Calculated properties

[r2SCAN+rVV10] AgIn₄SbSe₈ (space group R3m, no. 160): vibrational contribution to the entropy at 50 K = 105 J/(mol K), vibrational contribution to the entropy at 100 K = 252 J/(mol K), vibrational contribution to the entropy at 200 K = 461 J/(mol K), vibrational contribution to the entropy at 298 K = 592 J/(mol K), vibrational contribution to the entropy at 600 K = 832 J/(mol K), vibrational contribution to the entropy at 1000 K = 1009 J/(mol K)
[r2SCAN] Sr₂AgSbO₆ (space group P2₁/c, no. 14): vibrational contribution to the entropy at 50 K = 18 J/(mol K), vibrational contribution to the entropy at 100 K = 63 J/(mol K), vibrational contribution to the entropy at 200 K = 152 J/(mol K), vibrational contribution to the entropy at 298 K = 225 J/(mol K), vibrational contribution to the entropy at 600 K = 379 J/(mol K), vibrational contribution to the entropy at 1000 K = 501 J/(mol K)
[r2SCAN] Sn(AsO₄)F (space group Pnma, no. 62): vibrational contribution to the entropy at 50 K = 12.6 J/(mol K), vibrational contribution to the entropy at 100 K = 40.6 J/(mol K), vibrational contribution to the entropy at 200 K = 97.3 J/(mol K), vibrational contribution to the entropy at 298 K = 144.2 J/(mol K), vibrational contribution to the entropy at 600 K = 245.7 J/(mol K), vibrational contribution to the entropy at 1000 K = 329.0 J/(mol K)
[r2SCAN] AlRhF₆ (space group R3̄, no. 148): vibrational contribution to the entropy at 50 K = 6.4 J/(mol K), vibrational contribution to the entropy at 100 K = 29.6 J/(mol K), vibrational contribution to the entropy at 200 K = 89.6 J/(mol K), vibrational contribution to the entropy at 298 K = 144.8 J/(mol K), vibrational contribution to the entropy at 600 K = 264.8 J/(mol K), vibrational contribution to the entropy at 1000 K = 361.6 J/(mol K)
[r2SCAN] Ba2Cu2O5 (space group Pna21): vibrational contribution to the entropy at 50 K = 27.0 J/(mol K), vibrational contribution to the entropy at 100 K = 74.7 J/(mol K), vibrational contribution to the entropy at 200 K = 159.3 J/(mol K), vibrational contribution to the entropy at 298 K = 225.9 J/(mol K), vibrational contribution to the entropy at 600 K = 364.5 J/(mol K), vibrational contribution to the entropy at 1000 K = 474.3 J/(mol K)
[r2SCAN+rVV10] BaAg2SiSe3S (space group P1): vibrational contribution to the entropy at 50 K = 64.8 J/(mol K), vibrational contribution to the entropy at 100 K = 143.2 J/(mol K), vibrational contribution to the entropy at 200 K = 252.8 J/(mol K), vibrational contribution to the entropy at 298 K = 324.8 J/(mol K), vibrational contribution to the entropy at 600 K = 458.4 J/(mol K), vibrational contribution to the entropy at 1000 K = 559.2 J/(mol K)
[r2SCAN] Sr2HfSnO6 (space group P21/c): vibrational contribution to the entropy at 50 K = 16 J/(mol K), vibrational contribution to the entropy at 100 K = 62 J/(mol K), vibrational contribution to the entropy at 200 K = 156 J/(mol K), vibrational contribution to the entropy at 298 K = 230 J/(mol K), vibrational contribution to the entropy at 600 K = 385 J/(mol K), vibrational contribution to the entropy at 1000 K = 507 J/(mol K)
[r2SCAN+U] Sr₁₀FeRu₄O₂₀ (space group I4/m, no. 87): vibrational contribution to the entropy at 50 K = 56 J/(mol K), vibrational contribution to the entropy at 100 K = 228 J/(mol K), vibrational contribution to the entropy at 200 K = 570 J/(mol K), vibrational contribution to the entropy at 298 K = 844 J/(mol K), vibrational contribution to the entropy at 600 K = 1393 J/(mol K), vibrational contribution to the entropy at 1000 K = 1824 J/(mol K)
[r2SCAN] Sr₂Mn₂OSe₂F₂ (space group I4/mmm, no. 139): vibrational contribution to the entropy at 50 K = 32.4 J/(mol K), vibrational contribution to the entropy at 100 K = 101.7 J/(mol K), vibrational contribution to the entropy at 200 K = 216.9 J/(mol K), vibrational contribution to the entropy at 298 K = 297.0 J/(mol K), vibrational contribution to the entropy at 600 K = 447.3 J/(mol K), vibrational contribution to the entropy at 1000 K = 559.8 J/(mol K)
[r2SCAN] BaBi2F8 (space group C2/m): vibrational contribution to the entropy at 50 K = 43 J/(mol K), vibrational contribution to the entropy at 100 K = 120 J/(mol K), vibrational contribution to the entropy at 200 K = 255 J/(mol K), vibrational contribution to the entropy at 298 K = 351 J/(mol K), vibrational contribution to the entropy at 600 K = 534 J/(mol K), vibrational contribution to the entropy at 1000 K = 671 J/(mol K)
[r2SCAN] Li₂SeO₄·H₂O (space group P2₁, no. 4): vibrational contribution to the entropy at 50 K = 15 J/(mol K), vibrational contribution to the entropy at 100 K = 47 J/(mol K), vibrational contribution to the entropy at 200 K = 111 J/(mol K), vibrational contribution to the entropy at 298 K = 167 J/(mol K), vibrational contribution to the entropy at 600 K = 296 J/(mol K), vibrational contribution to the entropy at 1000 K = 405 J/(mol K) [measured: standard entropy 181.76 J/(mol K) for Li2SeO4(H2O) (298.15 K, derived from Gibbs energy and enthalpy)]
[r2SCAN] langasite-type catangasite (Ca3Ga3TaSi2O14): vibrational contribution to the entropy at 50 K = 37 J/(mol K), vibrational contribution to the entropy at 100 K = 120 J/(mol K), vibrational contribution to the entropy at 200 K = 292 J/(mol K), vibrational contribution to the entropy at 298 K = 439 J/(mol K), vibrational contribution to the entropy at 600 K = 768 J/(mol K), vibrational contribution to the entropy at 1000 K = 1042 J/(mol K)
[r2SCAN] V4MoS8 (space group P63/mmc): vibrational contribution to the entropy at 50 K = 10 J/(mol K), vibrational contribution to the entropy at 100 K = 56 J/(mol K), vibrational contribution to the entropy at 200 K = 176 J/(mol K), vibrational contribution to the entropy at 298 K = 278 J/(mol K), vibrational contribution to the entropy at 600 K = 485 J/(mol K), vibrational contribution to the entropy at 1000 K = 646 J/(mol K)
[r2SCAN] La₄Cu₄O₄Se₃S (space group P4mm, no. 99): vibrational contribution to the entropy at 50 K = 72 J/(mol K), vibrational contribution to the entropy at 100 K = 202 J/(mol K), vibrational contribution to the entropy at 200 K = 402 J/(mol K), vibrational contribution to the entropy at 298 K = 541 J/(mol K), vibrational contribution to the entropy at 600 K = 806 J/(mol K), vibrational contribution to the entropy at 1000 K = 1008 J/(mol K)
[r2SCAN] SrCa₂V₂O₈ (space group R3̄, no. 148): vibrational contribution to the entropy at 50 K = 23 J/(mol K), vibrational contribution to the entropy at 100 K = 77 J/(mol K), vibrational contribution to the entropy at 200 K = 188 J/(mol K), vibrational contribution to the entropy at 298 K = 278 J/(mol K), vibrational contribution to the entropy at 600 K = 469 J/(mol K), vibrational contribution to the entropy at 1000 K = 627 J/(mol K)
[r2SCAN+U] NiPdF₆ (space group R3̄, no. 148): vibrational contribution to the entropy at 50 K = 9.6 J/(mol K), vibrational contribution to the entropy at 100 K = 41.6 J/(mol K), vibrational contribution to the entropy at 200 K = 111.2 J/(mol K), vibrational contribution to the entropy at 298 K = 170.4 J/(mol K), vibrational contribution to the entropy at 600 K = 294.4 J/(mol K), vibrational contribution to the entropy at 1000 K = 392.0 J/(mol K)